DFT results

Crystal & Space group & Method & Shear modulus [GPa] & Young's modulus [GPa] & Poisson ratio & Density [g/cm³] & Hydrostatic bulk modulus [GPa] & Universal anisotropy index \\
\hline
CaAgAlF6 & P-31c & r²SCAN & 28.8 & 76.3 & 0.33 & 4.00 & 65.6 & 1.0 \\